| Compound | Space group | System | Theory | Remark | Result |
|---|---|---|---|---|---|
| Ca4Mg4Fe3H22 | P-43m | holes | r²SCAN+SOC | The holes are so heavy that they may hop rather than move in bands, which the calculation assumes | Seebeck coefficient α for a doping density of 1e+18/cm³ at 300 K 820 μV K⁻¹; Seebeck coefficient α for a doping density of 1e+19/cm³ at 300 K 622 μV K⁻¹; Seebeck coefficient α for a doping density of 1e+20/cm³ at 300 K 423 μV K⁻¹; Seebeck coefficient α for a doping density of 1e+21/cm³ at 300 K 225 μV K⁻¹ |
| HgC12N6H8Br2 | P-1 | holes | HSE06+SOC | - | Seebeck coefficient α for a doping density of 1e+18/cm³ at 300 K 629 μV K⁻¹; Seebeck coefficient α for a doping density of 1e+19/cm³ at 300 K 431 μV K⁻¹; Seebeck coefficient α for a doping density of 1e+20/cm³ at 300 K 238 μV K⁻¹; Seebeck coefficient α for a doping density of 1e+21/cm³ at 300 K 71 μV K⁻¹ |
| ZnO | F-43m, No. 216 | mobile electrons | r²SCAN+SOC | - | Seebeck coefficient α for a doping density of 1e+18/cm³ at 300 K -279 μV K⁻¹; Seebeck coefficient α for a doping density of 1e+19/cm³ at 300 K -112 μV K⁻¹; Seebeck coefficient α for a doping density of 1e+20/cm³ at 300 K -31 μV K⁻¹ |
| ZrTeO<sub>5</sub> | C2/c, No. 15 | hole carriers | HSE06+SOC | - | Seebeck coefficient α for a doping density of 1e+18/cm³ at 300 K 591 μV K⁻¹; Seebeck coefficient α for a doping density of 1e+19/cm³ at 300 K 393 μV K⁻¹; Seebeck coefficient α for a doping density of 1e+20/cm³ at 300 K 204 μV K⁻¹; Seebeck coefficient α for a doping density of 1e+21/cm³ at 300 K 64 μV K⁻¹ |
| HfGe<sub>2</sub>O<sub>6</sub> | C2/c, No. 15 | hole carriers | HSE06+SOC | - | Seebeck coefficient α for a doping density of 1e+18/cm³ at 300 K 703 μV K⁻¹; Seebeck coefficient α for a doping density of 1e+19/cm³ at 300 K 505 μV K⁻¹; Seebeck coefficient α for a doping density of 1e+20/cm³ at 300 K 308 μV K⁻¹; Seebeck coefficient α for a doping density of 1e+21/cm³ at 300 K 122 μV K⁻¹ |
| BaSeS<sub>2</sub> | P-42<sub>1</sub>m, No. 113 | mobile electrons | r²SCAN+SOC | - | Seebeck coefficient α for a doping density of 1e+18/cm³ at 300 K -462 μV K⁻¹; Seebeck coefficient α for a doping density of 1e+19/cm³ at 300 K -268 μV K⁻¹; Seebeck coefficient α for a doping density of 1e+20/cm³ at 300 K -108 μV K⁻¹; Seebeck coefficient α for a doping density of 1e+21/cm³ at 300 K -60 μV K⁻¹ |
| BaSnTeO<sub>6</sub> | P-31c, No. 163 | mobile electrons | r²SCAN+SOC | - | Seebeck coefficient α for a doping density of 1e+18/cm³ at 300 K -393 μV K⁻¹; Seebeck coefficient α for a doping density of 1e+19/cm³ at 300 K -203 μV K⁻¹; Seebeck coefficient α for a doping density of 1e+20/cm³ at 300 K -68 μV K⁻¹ |
| MgHgSi2As4 | I-4 | holes | HSE06+SOC | - | Seebeck coefficient α for a doping density of 1e+18/cm³ at 300 K 430 μV K⁻¹; Seebeck coefficient α for a doping density of 1e+19/cm³ at 300 K 255 μV K⁻¹; Seebeck coefficient α for a doping density of 1e+20/cm³ at 300 K 142 μV K⁻¹; Seebeck coefficient α for a doping density of 1e+21/cm³ at 300 K 73 μV K⁻¹ |
| CaMg3(CO3)4 | R32 | electrons | r²SCAN+SOC | - | Seebeck coefficient α for a doping density of 1e+18/cm³ at 300 K -609 μV K⁻¹; Seebeck coefficient α for a doping density of 1e+19/cm³ at 300 K -411 μV K⁻¹; Seebeck coefficient α for a doping density of 1e+20/cm³ at 300 K -222 μV K⁻¹; Seebeck coefficient α for a doping density of 1e+21/cm³ at 300 K -84 μV K⁻¹ |
| rock-salt SnS | - | mobile electrons | HSE06+SOC | - | Seebeck coefficient α for a doping density of 1e+18/cm³ at 300 K -155 μV K⁻¹; Seebeck coefficient α for a doping density of 1e+19/cm³ at 300 K -230 μV K⁻¹; Seebeck coefficient α for a doping density of 1e+20/cm³ at 300 K -73 μV K⁻¹; Seebeck coefficient α for a doping density of 1e+21/cm³ at 300 K -24 μV K⁻¹ |
| Y<sub>2</sub>CrN<sub>4</sub> | P2<sub>1</sub>/m, No. 11 | hole carriers | HSE06+SOC | - | Seebeck coefficient α for a doping density of 1e+18/cm³ at 300 K 611 μV K⁻¹; Seebeck coefficient α for a doping density of 1e+19/cm³ at 300 K 413 μV K⁻¹; Seebeck coefficient α for a doping density of 1e+20/cm³ at 300 K 219 μV K⁻¹; Seebeck coefficient α for a doping density of 1e+21/cm³ at 300 K 61 μV K⁻¹ |
| vacancy-ordered double perovskite Cs2PtCl6 | Fm-3m | holes | r²SCAN+SOC | The holes are so heavy that they may hop rather than move in bands, which the calculation assumes | Seebeck coefficient α for a doping density of 1e+18/cm³ at 300 K 741 μV K⁻¹; Seebeck coefficient α for a doping density of 1e+19/cm³ at 300 K 543 μV K⁻¹; Seebeck coefficient α for a doping density of 1e+20/cm³ at 300 K 344 μV K⁻¹; Seebeck coefficient α for a doping density of 1e+21/cm³ at 300 K 144 μV K⁻¹ |
| monazite-type LaAsO<sub>4</sub> | P2<sub>1</sub>/c, No. 14 | hole carriers | HSE06+SOC | - | Seebeck coefficient α for a doping density of 1e+18/cm³ at 300 K 655 μV K⁻¹; Seebeck coefficient α for a doping density of 1e+19/cm³ at 300 K 457 μV K⁻¹; Seebeck coefficient α for a doping density of 1e+20/cm³ at 300 K 265 μV K⁻¹; Seebeck coefficient α for a doping density of 1e+21/cm³ at 300 K 104 μV K⁻¹ |
| NiP | Pbca | electrons | r²SCAN+SOC | The undoped crystal's own electrons and holes change the coefficient by 10 μV/K or more up to 10²¹ per cm³ at 300 K, up to 10²¹ at 600 K and up to 10²¹ at 900 K, and the second set's often at heavier doping and lower temperature too. Those values hang on the overlap, and on giving electrons and holes the same relaxation time. r2SCAN can close a real gap. HSE06 gives these bands no gap | Seebeck coefficient α for a doping density of 1e+18/cm³ at 300 K -4 μV K⁻¹; Seebeck coefficient α for a doping density of 1e+19/cm³ at 300 K -4 μV K⁻¹; Seebeck coefficient α for a doping density of 1e+20/cm³ at 300 K -5 μV K⁻¹; Seebeck coefficient α for a doping density of 1e+21/cm³ at 300 K -8 μV K⁻¹ |
| Sr<sub>2</sub>GaTaO<sub>6</sub> | I4/m, No. 87 | hole carriers | HSE06+SOC | - | Seebeck coefficient α for a doping density of 1e+18/cm³ at 300 K 717 μV K⁻¹; Seebeck coefficient α for a doping density of 1e+19/cm³ at 300 K 519 μV K⁻¹; Seebeck coefficient α for a doping density of 1e+20/cm³ at 300 K 322 μV K⁻¹; Seebeck coefficient α for a doping density of 1e+21/cm³ at 300 K 137 μV K⁻¹ |
| Mg6SeS5 | C2/m | electrons | HSE06+SOC | - | Seebeck coefficient α for a doping density of 1e+18/cm³ at 300 K -449 μV K⁻¹; Seebeck coefficient α for a doping density of 1e+19/cm³ at 300 K -255 μV K⁻¹; Seebeck coefficient α for a doping density of 1e+20/cm³ at 300 K -93 μV K⁻¹; Seebeck coefficient α for a doping density of 1e+21/cm³ at 300 K -25 μV K⁻¹ |
| MgCdS2 | Cm | electrons | HSE06+SOC | - | Seebeck coefficient α for a doping density of 1e+18/cm³ at 300 K -309 μV K⁻¹; Seebeck coefficient α for a doping density of 1e+19/cm³ at 300 K -133 μV K⁻¹; Seebeck coefficient α for a doping density of 1e+20/cm³ at 300 K -35 μV K⁻¹ |
| Cd3ZnTe4 | P-43m | electrons | r²SCAN+SOC | - | Seebeck coefficient α for a doping density of 1e+18/cm³ at 300 K -201 μV K⁻¹; Seebeck coefficient α for a doping density of 1e+19/cm³ at 300 K -66 μV K⁻¹ |
| MgCd<sub>2</sub>Se<sub>3</sub> | Imm2, No. 44 | mobile electrons | HSE06+SOC | - | Seebeck coefficient α for a doping density of 1e+18/cm³ at 300 K -256 μV K⁻¹; Seebeck coefficient α for a doping density of 1e+19/cm³ at 300 K -95 μV K⁻¹; Seebeck coefficient α for a doping density of 1e+20/cm³ at 300 K -25 μV K⁻¹ |
| Ba<sub>2</sub>Sr<sub>2</sub>As<sub>2</sub>O | I4/mmm, No. 139 | hole carriers | HSE06+SOC | - | Seebeck coefficient α for a doping density of 1e+18/cm³ at 300 K 380 μV K⁻¹; Seebeck coefficient α for a doping density of 1e+19/cm³ at 300 K 194 μV K⁻¹; Seebeck coefficient α for a doping density of 1e+20/cm³ at 300 K 68 μV K⁻¹ |
| BaSrMgAs<sub>2</sub> | Cmc2<sub>1</sub>, No. 36 | hole carriers | r²SCAN+SOC | - | Seebeck coefficient α for a doping density of 1e+18/cm³ at 300 K 444 μV K⁻¹; Seebeck coefficient α for a doping density of 1e+19/cm³ at 300 K 257 μV K⁻¹; Seebeck coefficient α for a doping density of 1e+20/cm³ at 300 K 126 μV K⁻¹; Seebeck coefficient α for a doping density of 1e+21/cm³ at 300 K 40 μV K⁻¹ |
| ZrPtSi | Pnma | holes | HSE06+SOC | - | Seebeck coefficient α for a doping density of 1e+18/cm³ at 300 K -20 μV K⁻¹; Seebeck coefficient α for a doping density of 1e+19/cm³ at 300 K -19 μV K⁻¹; Seebeck coefficient α for a doping density of 1e+20/cm³ at 300 K 1 μV K⁻¹; Seebeck coefficient α for a doping density of 1e+21/cm³ at 300 K 51 μV K⁻¹ |
| RuBr<sub>3</sub> | Pmmn, No. 59 | hole carriers | r²SCAN+SOC | The undoped crystal's own electrons and holes change the coefficient by 10 μV/K or more up to 10²⁰ per cm³ at 300 K, up to 10²¹ at 600 K and up to 10²¹ at 900 K, and the second set's often at heavier doping and lower temperature too. Those values, of which some even have their sign reversed, hang on the gap, and on giving electrons and holes the same relaxation time. r2SCAN usually makes a gap too narrow. HSE06 gives these bands a gap of 1.11 eV; The holes are so heavy that they may hop rather than move in bands, which the calculation assumes | Seebeck coefficient α for a doping density of 1e+18/cm³ at 300 K -180 μV K⁻¹; Seebeck coefficient α for a doping density of 1e+19/cm³ at 300 K -112 μV K⁻¹; Seebeck coefficient α for a doping density of 1e+20/cm³ at 300 K 270 μV K⁻¹; Seebeck coefficient α for a doping density of 1e+21/cm³ at 300 K 172 μV K⁻¹ |
| Ca<sub>4</sub>Se<sub>3</sub>S | P4/mmm, No. 123 | mobile electrons | r²SCAN+SOC | - | Seebeck coefficient α for a doping density of 1e+18/cm³ at 300 K -497 μV K⁻¹; Seebeck coefficient α for a doping density of 1e+19/cm³ at 300 K -302 μV K⁻¹; Seebeck coefficient α for a doping density of 1e+20/cm³ at 300 K -126 μV K⁻¹; Seebeck coefficient α for a doping density of 1e+21/cm³ at 300 K -32 μV K⁻¹ |
| MgAl2Si6O16 | P1 | electrons | r²SCAN+SOC | - | Seebeck coefficient α for a doping density of 1e+18/cm³ at 300 K -412 μV K⁻¹; Seebeck coefficient α for a doping density of 1e+19/cm³ at 300 K -221 μV K⁻¹; Seebeck coefficient α for a doping density of 1e+20/cm³ at 300 K -72 μV K⁻¹ |
| Te<sub>3</sub>Se<sub>4</sub> | C2/m, No. 12 | hole carriers | HSE06+SOC | - | Seebeck coefficient α for a doping density of 1e+18/cm³ at 300 K 1 μV K⁻¹; Seebeck coefficient α for a doping density of 1e+19/cm³ at 300 K 1 μV K⁻¹; Seebeck coefficient α for a doping density of 1e+20/cm³ at 300 K 0 μV K⁻¹; Seebeck coefficient α for a doping density of 1e+21/cm³ at 300 K -7 μV K⁻¹ |
| Ba<sub>3</sub>SrSn<sub>2</sub> | Ibam, No. 72 | mobile electrons | r²SCAN+SOC | The undoped crystal's own electrons and holes change the coefficient by 10 μV/K or more up to 10¹⁸ per cm³ at 300 K, up to 10¹⁹ at 600 K and up to 10²⁰ at 900 K, and the second set's often at heavier doping and lower temperature too. Those values, of which some even have their sign reversed, hang on the gap, and on giving electrons and holes the same relaxation time. r2SCAN usually makes a gap too narrow | Seebeck coefficient α for a doping density of 1e+18/cm³ at 300 K -286 μV K⁻¹; Seebeck coefficient α for a doping density of 1e+19/cm³ at 300 K -158 μV K⁻¹; Seebeck coefficient α for a doping density of 1e+20/cm³ at 300 K -134 μV K⁻¹ |
| SrCaAgBi | F-43m, No. 216 | hole carriers | HSE06+SOC | - | Seebeck coefficient α for a doping density of 1e+18/cm³ at 300 K 8 μV K⁻¹; Seebeck coefficient α for a doping density of 1e+19/cm³ at 300 K 90 μV K⁻¹; Seebeck coefficient α for a doping density of 1e+20/cm³ at 300 K 99 μV K⁻¹; Seebeck coefficient α for a doping density of 1e+21/cm³ at 300 K 35 μV K⁻¹ |
| SrLa<sub>2</sub>S<sub>2</sub>F<sub>4</sub> | I4/mmm, No. 139 | hole carriers | r²SCAN+SOC | - | Seebeck coefficient α for a doping density of 1e+18/cm³ at 300 K 547 μV K⁻¹; Seebeck coefficient α for a doping density of 1e+19/cm³ at 300 K 351 μV K⁻¹; Seebeck coefficient α for a doping density of 1e+20/cm³ at 300 K 173 μV K⁻¹; Seebeck coefficient α for a doping density of 1e+21/cm³ at 300 K 69 μV K⁻¹ |
| HoBi | Fm-3m, No. 225 | hole carriers | HSE | - | Seebeck coefficient α for a doping density of 1e+18/cm³ at 300 K -5 μV K⁻¹; Seebeck coefficient α for a doping density of 1e+19/cm³ at 300 K -5 μV K⁻¹; Seebeck coefficient α for a doping density of 1e+20/cm³ at 300 K -5 μV K⁻¹; Seebeck coefficient α for a doping density of 1e+21/cm³ at 300 K 5 μV K⁻¹ |
| YPd2Bi | Fm-3m | holes | HSE06+SOC | - | Seebeck coefficient α for a doping density of 1e+18/cm³ at 300 K 6 μV K⁻¹; Seebeck coefficient α for a doping density of 1e+19/cm³ at 300 K 6 μV K⁻¹; Seebeck coefficient α for a doping density of 1e+20/cm³ at 300 K 9 μV K⁻¹; Seebeck coefficient α for a doping density of 1e+21/cm³ at 300 K 26 μV K⁻¹ |
| BiPtSbO6 | P-31c | holes | r²SCAN+SOC | - | Seebeck coefficient α for a doping density of 1e+18/cm³ at 300 K 675 μV K⁻¹; Seebeck coefficient α for a doping density of 1e+19/cm³ at 300 K 477 μV K⁻¹; Seebeck coefficient α for a doping density of 1e+20/cm³ at 300 K 282 μV K⁻¹; Seebeck coefficient α for a doping density of 1e+21/cm³ at 300 K 99 μV K⁻¹ |